DFT results

Task: estimate the r2SCAN+rVV10 result for triclinic CuPt$_{2}$F$_{12}$ (P$\bar{1}$) (remark: without LO-TO splitting).
Answer: top zone-centre optical mode 679 cm⁻¹

Q: What does SevenNet-0 (machine-learned potential) give for rhombohedral LiSnBi (R$\bar{3}$m) (remark: without LO-TO splitting)?
A: The top zone-centre optical mode is 273 cm⁻¹.

Q: What does r2SCAN meta-GGA give for rhombohedral In$_{2}$Ga$_{5}$As$_{6}$Sb (R3m) (remark: without LO-TO splitting)?
A: The top zone-centre optical mode is 271 cm⁻¹.

Q: What does DFT (PBEsol) give for trigonal TiSi$_{3}$C$_{4}$ (P3m1) (remark: without LO-TO splitting)?
A: The top zone-centre optical mode is 854 cm⁻¹.

Task: estimate the r2SCAN+U result for triclinic BaLa$_{3}$Ti$_{4}$O$_{12}$ (P1) (remark: without LO-TO splitting).
Answer: top zone-centre optical mode 679 cm⁻¹

Task: estimate the r2SCAN meta-GGA result for orthorhombic SrErCuS$_{3}$ (Cmcm) (remark: without LO-TO splitting).
Answer: top zone-centre optical mode 309 cm⁻¹

Q: What does r2SCAN meta-GGA give for hexagonal Gd$_{3}$MnGaS$_{7}$ (P6$_{3}$) (remark: without LO-TO splitting)?
A: The top zone-centre optical mode is 383 cm⁻¹.

Task: estimate the vdW-DF result for WV2S6 (R-3) (remark: without LO-TO splitting).
Answer: top zone-centre optical mode 393 cm⁻¹